Computed values

Mg substituting for Y (Mg_Y) in β-yttrium trifluoride was studied in r²SCAN with HSE06 band edges (remark: further charges may be stable), where its unpaired-spin count for q = 0 equals 1 and its unpaired-spin count for q = -1 equals 0.00.